DFT results

Task: estimate the a learned potential, harmonic, on a structure that the potential relaxed and DFT didn't result for ZrNbGa in I4/mmm (element: Nb).
Answer: lowest zone-center optical phonon frequency (MLIP, imaginary shown as negative) 98 cm⁻¹, ω_max(Γ) (MLIP, no LO-TO splitting) 266 cm⁻¹, lowest phonon frequency at cell-doubling wavevectors from a machine-learning potential (negative if imaginary) -49 cm⁻¹, frequency of the most unstable phonon mode with a machine-learned interatomic potential (negative, or 0 if all modes are stable) -49 cm⁻¹ and maximum phonon frequency (machine-learning potential) 272 cm⁻¹

Task: estimate the a learned potential, harmonic, on a structure that the potential relaxed and DFT didn't result for TlAl2TeBr5 in #6.
Answer: lowest zone-center optical phonon frequency (MLIP, imaginary shown as negative) 26 cm⁻¹, ω_max(Γ) (MLIP, no LO-TO splitting) 466 cm⁻¹, lowest phonon frequency at cell-doubling wavevectors from a machine-learning potential (negative if imaginary) 16 cm⁻¹, frequency of the most unstable phonon mode with a machine-learned interatomic potential (negative, or 0 if all modes are stable) 0 cm⁻¹, maximum phonon frequency (machine-learning potential) 475 cm⁻¹ and average vibrational frequency calculated with a machine-learned force field 142 cm⁻¹

Task: estimate the PET-MAD, harmonic (on a structure that the potential relaxed and DFT didn't) result for Th3Ir3Pd2 in #63.
Answer: lowest zone-center optical phonon frequency (MLIP, imaginary shown as negative) 20 cm⁻¹, ω_max(Γ) (MLIP, no LO-TO splitting) 164 cm⁻¹, lowest phonon frequency at cell-doubling wavevectors from a machine-learning potential (negative if imaginary) 8 cm⁻¹, frequency of the most unstable phonon mode with a machine-learned interatomic potential (negative, or 0 if all modes are stable) 0 cm⁻¹, maximum phonon frequency (machine-learning potential) 184 cm⁻¹ and average vibrational frequency calculated with a machine-learned force field 100 cm⁻¹

Task: estimate the a learned potential, harmonic, on a structure that the potential relaxed and DFT didn't result for CuBe in #63.
Answer: lowest zone-center optical phonon frequency (MLIP, imaginary shown as negative) 146 cm⁻¹, ω_max(Γ) (MLIP, no LO-TO splitting) 607 cm⁻¹, lowest phonon frequency at cell-doubling wavevectors from a machine-learning potential (negative if imaginary) 83 cm⁻¹, frequency of the most unstable phonon mode with a machine-learned interatomic potential (negative, or 0 if all modes are stable) 0 cm⁻¹, maximum phonon frequency (machine-learning potential) 614 cm⁻¹ and average vibrational frequency calculated with a machine-learned force field 302 cm⁻¹

Task: estimate the PET-MAD, harmonic (on a structure that the potential relaxed and DFT didn't) result for Na4TiS4 in #114.
Answer: lowest zone-center optical phonon frequency (MLIP, imaginary shown as negative) 55 cm⁻¹, ω_max(Γ) (MLIP, no LO-TO splitting) 429 cm⁻¹, lowest phonon frequency at cell-doubling wavevectors from a machine-learning potential (negative if imaginary) -12 cm⁻¹ and maximum phonon frequency (machine-learning potential) 447 cm⁻¹

Task: estimate the a learned potential, harmonic, on a structure that the potential relaxed and DFT didn't result for Na2ZnTiSe4 in #121 (element: Na).
Answer: lowest zone-center optical phonon frequency (MLIP, imaginary shown as negative) 74 cm⁻¹, ω_max(Γ) (MLIP, no LO-TO splitting) 319 cm⁻¹, lowest phonon frequency at cell-doubling wavevectors from a machine-learning potential (negative if imaginary) 37 cm⁻¹, frequency of the most unstable phonon mode with a machine-learned interatomic potential (negative, or 0 if all modes are stable) 0 cm⁻¹, maximum phonon frequency (machine-learning potential) 366 cm⁻¹ and average vibrational frequency calculated with a machine-learned force field 143 cm⁻¹

Task: estimate the a learned potential, harmonic, on a structure that the potential relaxed and DFT didn't result for ScRh4Be6 in #187.
Answer: lowest zone-center optical phonon frequency (MLIP, imaginary shown as negative) -179 cm⁻¹, ω_max(Γ) (MLIP, no LO-TO splitting) 609 cm⁻¹, lowest phonon frequency at cell-doubling wavevectors from a machine-learning potential (negative if imaginary) -146 cm⁻¹, frequency of the most unstable phonon mode with a machine-learned interatomic potential (negative, or 0 if all modes are stable) -179 cm⁻¹ and maximum phonon frequency (machine-learning potential) 609 cm⁻¹

Task: estimate the a learned potential, harmonic, on a structure that the potential relaxed and DFT didn't result for Ba2AlTaO6 in #225.
Answer: lowest zone-center optical phonon frequency (MLIP, imaginary shown as negative) 144 cm⁻¹, ω_max(Γ) (MLIP, no LO-TO splitting) 802 cm⁻¹, lowest phonon frequency at cell-doubling wavevectors from a machine-learning potential (negative if imaginary) 94 cm⁻¹, frequency of the most unstable phonon mode with a machine-learned interatomic potential (negative, or 0 if all modes are stable) 0 cm⁻¹, maximum phonon frequency (machine-learning potential) 802 cm⁻¹ and average vibrational frequency calculated with a machine-learned force field 342 cm⁻¹

Task: estimate the a learned potential, harmonic, on a structure that the potential relaxed and DFT didn't result for LiMnGeF7 in #5.
Answer: lowest zone-center optical phonon frequency (MLIP, imaginary shown as negative) 58 cm⁻¹, ω_max(Γ) (MLIP, no LO-TO splitting) 697 cm⁻¹, lowest phonon frequency at cell-doubling wavevectors from a machine-learning potential (negative if imaginary) 16 cm⁻¹, frequency of the most unstable phonon mode with a machine-learned interatomic potential (negative, or 0 if all modes are stable) 0 cm⁻¹, maximum phonon frequency (machine-learning potential) 703 cm⁻¹ and average vibrational frequency calculated with a machine-learned force field 323 cm⁻¹

Task: estimate the PET-OMat, harmonic (on a structure that the potential relaxed and DFT didn't) result for GdGaWO6 in #4.
Answer: lowest zone-center optical phonon frequency (MLIP, imaginary shown as negative) 86 cm⁻¹, ω_max(Γ) (MLIP, no LO-TO splitting) 896 cm⁻¹, lowest phonon frequency at cell-doubling wavevectors from a machine-learning potential (negative if imaginary) 40 cm⁻¹, frequency of the most unstable phonon mode with a machine-learned interatomic potential (negative, or 0 if all modes are stable) 0 cm⁻¹, maximum phonon frequency (machine-learning potential) 946 cm⁻¹ and average vibrational frequency calculated with a machine-learned force field 348 cm⁻¹

Q: What does a learned potential, harmonic, on a structure that the potential relaxed and DFT didn't give for LaBe2Al in Cmmm?
A: The lowest zone-center optical phonon frequency (MLIP, imaginary shown as negative) is 86 cm⁻¹, the ω_max(Γ) (MLIP, no LO-TO splitting) is 721 cm⁻¹, the lowest phonon frequency at cell-doubling wavevectors from a machine-learning potential (negative if imaginary) is -44 cm⁻¹, the frequency of the most unstable phonon mode with a machine-learned interatomic potential (negative, or 0 if all modes are stable) is -44 cm⁻¹ and the maximum phonon frequency (machine-learning potential) is 727 cm⁻¹.